According to PET-OMAD-S+D3(BJ) (machine-learned potential), GaB7N8 (Imm2) has a unit cell volume of 312.8 Å³ and a number of formula units Z of 2.
At the LDA level, the Cr-Fe compound Cr3Fe5 (Cmmm) (remark: doubtful) shows a conventional cell volume (Z = 2) of 161.7 Å³.
According to GGA-PBEsol, Ba2CuB6O12 (R-3) has a volume of the conventional unit cell (hexagonal axes) of 707.8 Å³, a number of formula units Z of 3 and a volume per atom of 11.24 Å³.
At the GGA-PBEsol level, aluminum tantalate (P-4m2) shows a volume of the unit cell (6 atoms) of 58.57 Å³.
At the r²SCAN level, α-Sn (Fd-3m) shows a cell volume of 283.1 Å³ and a number of atoms in the cell of 8.
According to r²SCAN+rVV10, CsRbZrI6 (cesium rubidium zirconium iodide) (F-43m) has a volume of the unit cell of 1540 Å³, a number of formula units Z of 4 and a volume per atom of 42.79 Å³.
According to PET-OMat-S (machine-learned potential), CoCu2Al2 (Imm2) has a volume of the conventional unit cell (10 atoms) of 126.8 Å³.
At the r²SCAN level, the Ti-Co compound TiCo (Pnma) shows a cell volume V of 103.9 Å³ and a number of formula units Z of 4.
At the AM05 level, Ni3V2O8 (Cmce) shows a cell volume of 536.6 Å³ and a number of atoms in the cell of 52.
At the GGA-PBE level, Bi2ScAlO6 (P4/mmm) shows a unit cell volume (10 atoms) of 122.5 Å³.
According to GGA-PBE, PtAuBiSn (P3m1) has a unit cell volume of 95.52 Å³ and a number of atoms in the cell of 4.
At the rev-vdW-DF2 level, 1T'-molybdenum ditelluride shows a volume of the conventional unit cell (12 atoms) of 308.8 Å³ and a volume per atom of 25.73 Å³.
According to r²SCAN, LaWN3 (P4mm) has a unit cell volume (5 atoms) of 67.20 Å³.
According to r²SCAN, the Re-Ga compound ReGa2 (Fddd) has a cell volume V (24 atoms) of 347.8 Å³ and a volume per atom of 14.49 Å³.
At the r²SCAN level, BaVIr5P2 (barium vanadium iridium phosphide) (P4/mmm) shows a unit cell volume (9 atoms) of 153.3 Å³ and a volume per atom of 17.03 Å³.
According to r²SCAN, Sr2Mg3CdIn2Sn2 (C2) has a volume of the unit cell of 555.5 Å³ and a number of formula units Z of 2.
According to r²SCAN+rVV10, CsNbB2O6 (Pmn21) has a unit cell volume (20 atoms) of 289.6 Å³ and a volume per atom of 14.48 Å³.
At the HSE level, SrLa2InN (strontium lanthanum indium nitride) (P4/mmm) shows a unit cell volume of 138.4 Å³ and a number of atoms in the cell of 5.
According to AM05, fluorite-type AuGa2 has a conventional cell volume of 224.8 Å³, a number of formula units Z of 4 and a volume per atom of 18.73 Å³.
At the r²SCAN level, BaSrPbF6 (barium strontium lead fluoride) (Imm2) shows a cell volume of 318.8 Å³ and a number of atoms in the cell of 18.
At the GGA-PBEsol level, ordered MgGe0.5Si0.5N2 (Pc) shows a volume of the unit cell (16 atoms) of 179.4 Å³.
At the GGA-PBE level, cubic rubidium cadmium chloride shows a volume of the unit cell (5 atoms) of 146.3 Å³.
At the MACE-MPA-0 (machine-learned potential) level, In2Ga2P3Bi (Cm) shows a cell volume V of 423.2 Å³ and a number of atoms in the cell of 16.
At the rMS-RPBEl level, YAgSeTe (R-3m) shows a unit cell volume (hexagonal axes, 24 atoms) of 659.4 Å³.
According to PET-OMat-S (machine-learned potential), Hg3Cd3SeTe5 (P3m1) has a volume of the conventional unit cell of 426.6 Å³ and a number of formula units Z of 1.
According to r²SCAN, the Zr-Nb-In compound Zr6NbIn5 (Cmmm) has a cell volume V (Z = 2) of 522.0 Å³ and a volume per atom of 21.75 Å³.
According to GGA-PBEsol, Y5AgSe4 (C2/m) has a cell volume of 468.0 Å³ and a number of atoms in the cell of 20.
According to WC, Ca2SrI6 (calcium strontium iodide) (P-62m) has a conventional cell volume (Z = 1) of 312.5 Å³ and a volume per atom of 34.72 Å³.
According to r²SCAN, the Ba-Pd-Au compound Ba3PdAu3 (Imm2) has a volume of the conventional unit cell of 433.3 Å³ and a number of formula units Z of 2.
According to GGA-PBEsol, Li2ReSe3 (lithium rhenium selenide) (R-3c) has a volume of the conventional unit cell (hexagonal axes) of 599.1 Å³, a number of formula units Z of 6 and a volume per atom of 16.64 Å³.
According to PET-OMat-S+D3(BJ) (machine-learned potential), CuAg3Zn2Si2S8 (P1) has a cell volume (Z = 1) of 314.5 Å³.
According to r²SCAN, MnSc16Ge15O56 (R-3m) has a cell volume V (hexagonal axes) of 2658 Å³ and a number of atoms in the cell of 264.